We ran DFT-r2SCAN on CrTiCN (P4mm) (remark: doubtful) and found that its conventional cell volume is 75.26 Å³ and its number of atoms in the cell is 8.